Computed values

- amorphous Ge–Si–Te (21 at.% Ge, 19 at.% Si and 60 at.% Te): r2SCAN with HSE06's shift (remark: a learned potential made the glass) refractive index at a wavelength of 1550 nm 3.689
- amorphous Ge–Te–Se (31 at.% Ge, 16 at.% Te and 53 at.% Se): r2SCAN with HSE06's shift (remark: a learned potential made the glass) refractive index at a wavelength of 1550 nm 2.852
- amorphous As–Te–Se (16 at.% As, 6 at.% Te and 78 at.% Se): r2SCAN with HSE06's shift (remark: a learned potential made the glass) refractive index at a wavelength of 1550 nm 2.914
- amorphous Ge–Sb–Te (25 at.% Ge, 40 at.% Sb and 35 at.% Te): r2SCAN with HSE06's shift (remark: a learned potential made the glass) refractive index at a wavelength of 1550 nm 5.527
- amorphous Ge36Se64: r2SCAN with HSE06's shift (remark: a learned potential made the glass) refractive index at a wavelength of 1550 nm 2.561
- amorphous Ge–Te–Se (50 at.% Ge, 23 at.% Te and 27 at.% Se): r2SCAN with HSE06's shift (remark: a learned potential made the glass) refractive index at a wavelength of 1550 nm 4.284
- amorphous Ge–As–Te (9 at.% Ge, 47 at.% As and 44 at.% Te): r2SCAN with HSE06's shift (remark: a learned potential made the glass) refractive index at a wavelength of 1550 nm 4.105